{"formula": "InGa4N5", "sg": "Imm2", "xc": "LDA", "unit cell volume [Å³]": 239.0, "number of formula units Z": 2}
{"formula": "tetragonal LuAgSe2", "sg": "No. 113", "xc": "r2SCAN", "unit cell volume (Z = 2) [Å³]": 188.3}
{"formula": "tetragonal Zr3Bi2H4", "sg": "No. 139", "xc": "r²SCAN+rVV10", "unit cell volume [Å³]": 259.4, "number of formula units Z": 2}
{"formula": "hexagonal TiTa", "sg": "No. 187", "xc": "rev-vdW-DF2", "unit cell volume (2 atoms) [Å³]": 35.54}
{"formula": "hexagonal RhTa3S6", "sg": "No. 182", "xc": "r²SCAN+rVV10", "unit cell volume (Z = 2) [Å³]": 341.6}
{"formula": "face-centered cubic elemental ruthenium", "xc": "SevenNet-0 (machine-learned potential)", "unit cell volume (4 atoms) [Å³]": 55.78, "volume per atom [Å³]": 13.94}
{"formula": "orthorhombic NbMo2Ir", "sg": "No. 40", "xc": "PET-MAD-S 1.6 (machine-learned potential)", "unit cell volume [Å³]": 254.3, "number of formula units Z": 4}
{"formula": "tetragonal AgCu2Sn", "sg": "No. 119", "xc": "LDA", "unit cell volume [Å³]": 118.9, "number of formula units Z": 2}
{"formula": "Pt3Co", "sg": "Pm-3m", "xc": "PBEsol", "unit cell volume (Z = 1) [Å³]": 56.21, "volume per atom [Å³]": 14.05}
{"formula": "cubic KNaTaNbO6", "sg": "No. 216", "xc": "PBE", "unit cell volume [Å³]": 512.0, "number of formula units Z": 4, "volume per atom [Å³]": 12.80}
{"formula": "Hf6PtSn", "sg": "P-3", "xc": "PET-MAD-S 1.6 (machine-learned potential)", "unit cell volume [Å³]": 492.6, "number of formula units Z": 3}
{"formula": "cubic CsRbCdZnF6", "sg": "No. 216", "xc": "PBEsol", "unit cell volume [Å³]": 631.1, "number of formula units Z": 4, "volume per atom [Å³]": 15.78}
{"formula": "monoclinic Co2Ni2Cu3", "sg": "No. 8", "xc": "SevenNet-0 (machine-learned potential)", "unit cell volume (14 atoms) [Å³]": 157.7, "volume per atom [Å³]": 11.27}
{"formula": "dolomite-type CdMgC2O6", "sg": "R-3", "xc": "HSEsol", "unit cell volume (hexagonal axes, 30 atoms) [Å³]": 303.2}
{"formula": "orthorhombic Cs2Pd2PtSe4", "sg": "No. 69", "xc": "r²SCAN+D3(BJ)", "unit cell volume [Å³]": 1022, "number of atoms in the cell": 36}
{"formula": "orthorhombic Bi2SnSe4", "sg": "No. 63", "xc": "r²SCAN+rVV10", "unit cell volume (Z = 4) [Å³]": 801.1, "volume per atom [Å³]": 28.61}